Calculated properties

r2SCAN with HSE06 band edges predicts that H_i in Mg2HgZnS4 in I-42m, tetragonal has a unpaired electrons (charge +1) of 0.00, a unpaired electrons (charge 0) of 1 and a unpaired electrons (charge -1) of 0.00.
r2SCAN with HSE06 band edges predicts that Nb vacancy in Nb9O21(PO4) in I-4 (site 8g at 0.11 0.67 -0.0) (remark: By its imaginary polar vibration the perfect crystal would distort at 0 K, and these numbers are for the undistorted form) has a unpaired electrons (charge +1) of 0.00, a unpaired electrons (charge 0) of 1, a unpaired electrons (charge -1) of 2 and a unpaired electrons (charge -5) of 0.00.
r2SCAN+rVV10 with HSE06 band edges gives Sr_B in hexagonal BN a unpaired electrons (charge +1) of 2, a unpaired electrons (charge 0) of 1 and a unpaired electrons (charge -1) of 0.00.
r2SCAN+rVV10 with HSE06 band edges gives K_Ba in Ba2YGaTe5 in Cmc21, orthorhombic (4a site at (0, 0.13, 0.36)) (remark: further charges may be stable) a unpaired electrons (charge 0) of 1 and a unpaired electrons (charge -1) of 0.00.